Simulation summary

IrHfBiO6 (P-31c) by r²SCAN → per-atom electron population of the occupied Bi(6s) states 1.8, EF-referenced center of mass of the occupied Bi 6s partial DOS -9.03 eV, per-atom electron population of the occupied Bi(6p) states 1.2, EF-referenced center of mass of the occupied Bi 6p partial DOS -5.05 eV, per-atom electron population of the occupied Hf(5d) states 1.7, EF-referenced center of mass of the occupied Hf 5d partial DOS -4.76 eV
C13H13ClCuN2O2 (P-1) by r2SCAN+rVV10 → per-atom electron population of the occupied C(2p) states 2.7, normalized first moment of the occupied C 2p projected density of states about the VBM -5.36 eV, per-atom electron population of the occupied O(2p) states 4.7, normalized first moment of the occupied O 2p projected density of states about the VBM -3.87 eV, per-atom electron population of the occupied Cl(3p) states 5.6, normalized first moment of the occupied Cl 3p projected density of states about the VBM -1.97 eV